Computed values

* chalcopyrite CdSiAs2: r2SCAN binding energy of a hydrogen-like donor 5.6 meV, orbital radius of a hydrogen-like donor 93.5 Å, static permittivity that screens a point charge 13.8
* NbSb3O8 in P-1: PBEsol binding energy of a hydrogen-like donor 3.0 meV, orbital radius of a hydrogen-like donor 48.0 Å, binding energy of a hydrogen-like acceptor 8.2 meV, orbital radius of a hydrogen-like acceptor 17.8 Å, static permittivity that screens a point charge 52.3
* Sr2TiGeO6 in P4/mmm: r2SCAN binding energy of a hydrogen-like donor 0.76 meV, orbital radius of a hydrogen-like donor 103.3 Å, static permittivity that screens a point charge 94.5